DFT results

Formula, Symmetry, Method, Real part of the relative permittivity at 633 nm, Imaginary part of the relative permittivity at 633 nm
tetragonal ScTaAg, P4/nmm, r2SCAN meta-GGA, 2.9, 21
tetragonal Hf5Ru4Au, P4/mmm, r2SCAN meta-GGA, 2.1, 19
Heusler Ni2HfAl, Fm-3m, r2SCAN meta-GGA, 6.1, 8.8
monoclinic PdV2Se2S4, C2/m, r²SCAN+rVV10, 11, 12
monoclinic CaRh3, C2/m, r2SCAN meta-GGA, -14, 26
tetragonal Ga4Sn, I4/mmm, r2SCAN meta-GGA, -43, 35
orthorhombic Cu2Se3, Fdd2, r2SCAN meta-GGA, 4.8, 14
orthorhombic V3Ru5, Pbam, r2SCAN meta-GGA, 15, 52
Ca6Mg5Zn, Cmmm, r2SCAN meta-GGA, -5.9, 10
hexagonal CuTaS2, P63mc, r2SCAN meta-GGA, 14, 16
LaPt4Al, Cmmm, r2SCAN meta-GGA, -4.3, 21
cubic ScZrRhIr, F-43m, r2SCAN meta-GGA, -2.2, 11
La6Mg5Sb, Cmmm, r2SCAN meta-GGA, -7.6, 20
hexagonal Ti6Ge2Sb, P-62m, r2SCAN meta-GGA, -4.8, 16
tetragonal Zr2TaPd, P4/mmm, r2SCAN meta-GGA, -7.3, 23
rhombohedral Zr2Ta3W, R-3m, r2SCAN meta-GGA, 6.6, 26